Compound, Space group, Case, Functional, Remark, Result
Ca₂AgGeSi₂, Fmmm, -, r²SCAN, -, Ca 3d projected DOS at the Fermi level (states/eV per Ca atom) 0.16; Ag 4d projected DOS at the Fermi level (states/eV per Ag atom) 0.014; Ge 4s projected DOS at the Fermi level (states/eV per Ge atom) 0.003; Ge 4p projected DOS at the Fermi level (states/eV per Ge atom) 0.088; Si 3p projected DOS at the Fermi level (states/eV per Si atom) 0.14
ordered Mg₀.₇₅Zn₀.₂₅, Cmcm, -, r²SCAN, -, ε_1 at 633 nm -36; imaginary permittivity ε″ at 633 nm 20
CuSc₂O, R3m, "+3% biaxial strain in the (0001) plane, other dimensions held", r²SCAN, -, D(E) averaged from about 0.2 eV below to about 0.2 eV above E_F 0.675 states/eV per atom; Fermi-surface average of v_F 2.295 10⁵ m/s; E_strained − E_unstrained 20.49 meV/atom; mean in-plane stress σ_∥ (positive = tensile) 6.998 GPa
Rb₄Cu₂HgO₄, Pmna, -, r2SCAN+U, -, bulk modulus 27 GPa
SrMgAuZn2, Imm2, -, r²SCAN, -, ε_1 at 633 nm -18; imaginary permittivity ε″ at 633 nm 9.4
NbAg4, I4/m, -, PET-OMat-S (machine-learned potential), -, G_Hill 27.44 GPa; Hill-averaged Young's modulus 76.07 GPa; C11 132.9 GPa; C12 90.47 GPa; C13 106.8 GPa; C33 133.5 GPa
Sc₂Pd, Pnma, -, r²SCAN, -, reflectivity (450 nm) 40 %; reflectivity (550 nm) 47 %; reflectivity (633 nm) 53 %; reflectivity (650 nm) 54 %
Cs₂SF₄Cl₂, I4/m, -, PBEsol, without LO-TO splitting, maximum zone-center phonon frequency (no LO-TO splitting) 485 cm⁻¹
LiPb₂InO₆, R3, -, r²SCAN, -, In 5p orbital occupancy per atom 0.7; occupied In 5p band center relative to the valence band maximum -2.52 eV; O 2p orbital occupancy per atom 4.9; occupied O 2p band center relative to the valence band maximum -1.56 eV
wurtzite-stannite Ag₂HgSnSe₄, -, -, r2SCAN+SOC, "The undoped crystal's own electrons and holes change the coefficient by 10 μV/K or more up to 10¹⁹ per cm³ at 300 K, up to 10²⁰ at 600 K and up to 10²⁰ at 900 K, and the second set's often at heavier doping and lower temperature too. Those values, of which some even have their sign reversed, hang on the gap, and on giving electrons and holes the same relaxation time. r2SCAN usually makes a gap too narrow. HSE06 gives these bands a gap of 0.41 eV", intrinsic carrier concentration n_i at T = 300 K 1.4e+18 cm⁻³; intrinsic carrier concentration n_i at T = 600 K 5.3e+18 cm⁻³; intrinsic carrier concentration n_i at T = 900 K 1.3e+19 cm⁻³
Sr₂RuHgO₆, C2/m, -, PBEsol, -, lowest optical phonon frequency at Γ (imaginary shown as negative) 71.24 cm⁻¹
Hf₂VSi₂Ge, Cmmm, -, optB88-vdW, -, calculated E_gap 0.00 eV
CaAuAl₄, Cmcm, -, r²SCAN, -, elastic stiffness C44 46.5 GPa; elastic stiffness C55 62.0 GPa; elastic stiffness C66 45.7 GPa
alpha-Bi₂O₂(SeO₃), -, -, r2SCAN+rVV10, -, vibrational free energy at 50 K 54 meV/atom; vibrational free energy at 100 K 50 meV/atom; vibrational free energy at 200 K 34 meV/atom; vibrational free energy at 298 K 10 meV/atom; vibrational free energy at 600 K -103 meV/atom; vibrational free energy at 1000 K -310 meV/atom
FeF₃, P4₃32, -, r2SCAN+U, -, μ₀M (noncollinearity allowed) 0.00 T; m_net per magnetic atom (spins free to rotate) 0.00 Bohr magnetons
Pd₂Tl, Pnma, -, r²SCAN, -, Pd 4d projected DOS at the Fermi level (states/eV per Pd atom) 0.31; Tl 6s projected DOS at the Fermi level (states/eV per Tl atom) 0.10; Tl 6p projected DOS at the Fermi level (states/eV per Tl atom) 0.38
hexagonal TlNiF3, P63/mmc, -, r2SCAN+U and HSE06, -, largest ω_LO among the polar modes 479 cm⁻¹
Pa8TiS17, C2/m, -, r²SCAN, -, magnitude of the Ti spin magnetic moment with spin-orbit coupling 0.83 Bohr magnetons; total m_s (with SOC) 9.19 μB per formula unit
non-crystalline Si₀.₇₃Al₀.₂₇OxNy (N/(N+O) = 0.73), -, -, r2SCAN+rVV10, a learned potential made the glass, density 3.03 g/cm3
chalcopyrite AgInTe₂(110)/cubic CdTe(110) interface, -, -, HSE06, not checked against measurements, valence band step from CdTe to AgInTe₂ 0.29 eV; conduction band step from CdTe to AgInTe₂ -0.20 eV
half-Heusler HfCoSb, F-43m, -, MS2, -, calculated E_gap 1.17 eV
Ca4PtO6, R-3c, electrons, r2SCAN+SOC, -, peak thermoelectric power factor per relaxation time at 300 K 19 ×10¹⁰ W/(m K² s); peak thermoelectric power factor per relaxation time at 600 K 32 ×10¹⁰ W/(m K² s); peak thermoelectric power factor per relaxation time at 900 K 34 ×10¹⁰ W/(m K² s)
MgNi₂AsO₆, P1, -, r2SCAN+U, -, hole effective mass at 13° from the c axis 6.2 m_e; effective mass of holes at 13° to the ac-plane normal 6.4 m_e; effective hole mass along a direction 2° from the a axis 21 m_e
LaIn3, Pm-3m, -, r²SCAN, -, unscreened plasma energy ħω_pl 6.0 eV; rms Fermi velocity 0.79 ×10⁶ m/s; ħω_ln 9.5 meV; coupling-weighted RMS phonon energy 11 meV; λ⟨ω²⟩ 70 meV²; energy below which phonons contribute 50% of the EPC constant λ 9.8 meV
In3Ga2AsSb4, R3m, "-2.25% uniaxial strain along [0001], other dimensions held", HSE06, -, calculated E_gap 0.27 eV
Nb₂W, I4/mmm, -, r²SCAN, -, "bare plasma frequency ω_pl 7.39 eV; square root of the mean-square Fermi velocity 5.87 ×10⁵ m/s; product of resistivity and mean free path 6.06 ×10⁻¹⁶ Ω m²; minimum plasma frequency 6.28 eV; ω_p,max 7.88 eV; electrical resistivity times electron mean free path (ρ·λ) for transport along the best axis 5.35 ×10⁻¹⁶ Ω m²"
Na₂Mn₂PaSe₆, C2/m, -, r2SCAN+rVV10, -, spontaneous magnetization 0.39 T; spin polarization at the Fermi level 100 %
NaCuPuCl6, P-31c, -, r2SCAN+U+rVV10, -, energy above the ground-state hull 43 meV/atom; density 4.06 g/cm3; formation energy with SOC -1.763 eV atom⁻¹
Na₂NiCoF₆, P2₁/c, -, HSE06, -, calculated E_gap 5.11 eV
inverse spinel Zn2SnO4, Imma, "O vacancy, site 8h at 0 0.02 0.23", DD-RSH-CAM, further charges may be stable, (2+/+) thermodynamic transition level above the valence band edge 3.10 eV; (2+/+) thermodynamic transition level below the conduction band edge 1.21 eV; (+/0) thermodynamic transition level above the valence band edge 3.24 eV; donor ionization energy (+/0) 1.07 eV
Ga2AlSb3, I-4m2, +1.2% uniaxial strain along [100], r²SCAN, -, lowest optical phonon frequency at Γ (imaginary shown as negative) 54.31 cm⁻¹; average lattice thermal conductivity at 300 K 37.38 W m⁻¹ K⁻¹; in-plane (⊥ c) lattice thermal conductivity at 300 K 39.74 W m⁻¹ K⁻¹; average lattice thermal conductivity of the isotopically pure crystal at 300 K 38.15 W m⁻¹ K⁻¹
BiAlRhO₆, P3̄1c, -, r²SCAN, -, Bi 6s projected DOS at the Fermi level (states/eV per Bi atom) 0.023; Bi 6p projected DOS at the Fermi level (states/eV per Bi atom) 0.018; Al 3p projected DOS at the Fermi level (states/eV per Al atom) 0.011; Rh 4d projected DOS at the Fermi level (states/eV per Rh atom) 1.11; O 2p projected DOS at the Fermi level (states/eV per O atom) 0.20